Calculations on As1 Ga1 In4 P4 in R3m with r2SCAN yield a unit-cell volume (hexagonal axes) of 755.0 Å³, a number of formula units Z of 3 and a volume per atom of 25.17 Å³.